Simulation summary

We ran r2SCAN+rVV10 on a film of tetragonal SrGa4(101) on rhombohedral AlF3(11-20) and found that its shortest distance across is 2.35 Å and its interface dipole is -2.60 eV.

We ran r2SCAN+rVV10 with HSE06 band edges on a monoclinic Ba3As14(010)/mullite-type Bi2Al4O9(100) heterostructure and found that its valence offset (film less substrate) is 1.06 eV and its conduction offset (film less substrate) is -1.04 eV.

We ran r2SCAN+U on FeNbO4 (space group C2/m) and found that its energy of formation is -2.47 eV/atom.

When Al2Cu2S3Se (space group C2) (+1% strain applied along the [010] axis) is calculated with PET-OMAD-S (machine-learned potential), the lowest optical phonon at the zone centre (negative if imaginary) is 66.47 cm⁻¹.

We ran DFT-r2SCAN on Tl2BaMo2O8 (space group R-3m) and found that its distance to the next valence band is 0.60 eV.

When CdS2Sn (space group R-3m) is calculated with DFT (LDA), the lowest optical phonon at the zone centre (negative if imaginary) is 72.91 cm⁻¹.

We ran DFT-r2SCAN on GdBi2O4At (space group P4/mmm) and found that its energy of formation is -2.00 eV/atom.

When K2S2SeSi (space group C2/m) is calculated with r2SCAN+rVV10, the nearest neighbours (Si–S) is 2.07 Å, the nearest neighbours (Si–Se) is 2.22 Å and the nearest neighbours (K–S) is 3.12 Å.

When the (100) CrRu3 surface (space group Imm2) (film 4.0 angstroms in thickness) is calculated with HISS, the calculated band gap is 0.00 eV.

When Au9Nb2V (space group P-3m1) is calculated with MACE-MPA-0 (machine-learned potential), the lowest optical phonon at the zone centre (negative if imaginary) is 29.92 cm⁻¹.

We ran DFT-r2SCAN on N migration by the interstitial mechanism in InP (space group F-43m) (zinc-blende, charge 0, unpaired electrons: 1) (remark: In r2SCAN, at the highest saddle, a mostly filled level lies 0.20 eV above the host's conduction edge, so with that method's gap the defect may not hold this charge there) and found that its migration barrier (in all three dimensions) is 1.39 eV.

When the V_Ca defect in breyite (CaO3Si) (2i position, fractional coordinates 0.41, 0.77, 0.35) is calculated with r2SCAN with HSE06 band edges, the transition level above valence band (-1/-2) is 2.40 eV and the transition level below conduction band (-1/-2) is 4.20 eV.